Simulation summary

Q: What does r2SCAN meta-GGA give for CrPb (space group P213) (remark: not the ground state)?
A: The unit-cell volume is 182.1 Å³ and the number of formula units Z is 4.

Q: What does r2SCAN+rVV10 give for CaInI3 (space group Cmcm)?
A: The unit-cell volume is 775.0 Å³, the number of formula units Z is 4 and the volume per atom is 38.75 Å³.